Computed values

Compound; Symmetry; Method; Remark; Result
calcite-type VBO3; -; r²SCAN; -; "cell volume (hexagonal axes) 268.5 Å³; number of atoms in the cell 30"
PdNi; No. 187; PBE; -; "cell volume 26.60 Å³; number of formula units Z 1; volume per atom 13.30 Å³"
ordered Cd0.25Zn0.75Se; No. 25; Stillinger-Weber (force field); -; cell volume (8 atoms) 191.4 Å³
tetragonal TlInSe2; -; optB88-vdW; -; cell volume (Z = 4) 468.9 Å³
RbLuOF2; No. 123; r2SCAN+rVV10; -; "cell volume 82.45 Å³; number of formula units Z 1"
CsKCd2SPo2; No. 8; PBEsol; -; "cell volume 503.3 Å³; number of atoms in the cell 14; volume per atom 35.95 Å³"
zinc-blende InP; No. 216; LDA; -; "cell volume 197.4 Å³; number of atoms in the cell 8"
Ru3AlSb4; No. 36; r2SCAN+rVV10; -; "cell volume 610.2 Å³; number of atoms in the cell 32"
Sr6Bi2AsN; No. 14; r2SCAN+rVV10; -; "cell volume 662.0 Å³; number of atoms in the cell 20"
CeCu2Si2; No. 139; revPBE; -; cell volume (Z = 2) 167.1 Å³
GdSnGe; No. 63; r²SCAN; -; cell volume (12 atoms) 293.0 Å³
LaU2O6; No. 4; r2SCAN+U; -; "cell volume (18 atoms) 251.8 Å³; volume per atom 13.99 Å³"
Ti2MoWSi8; No. 21; PBE; -; "cell volume 334.0 Å³; number of formula units Z 2"
Y2CoPtAl4; No. 38; r²SCAN; -; "cell volume 296.0 Å³; number of formula units Z 2"
NbO2(ClO2); C2; r2SCAN+rVV10; -; "cell volume (Z = 2) 181.4 Å³; volume per atom 15.12 Å³"
AgZnVS3O; No. 1; r²SCAN; doubtful: this method may have relaxed the cell to another structure than the given one; "cell volume (7 atoms) 147.1 Å³; volume per atom 21.01 Å³"